First-principles data

Task: estimate the PET-OMAD-S+D3(BJ) (machine-learned potential) result for AlGa3Te3Se (Cm, no. 8).
Answer: unit-cell volume 427.3 Å³ and number of formula units Z 2

Q: What does WC give for LaVSe4 (I4_1/a, no. 88)?
A: The unit-cell volume (Z = 4) is 630.2 Å³ and the volume per atom is 26.26 Å³.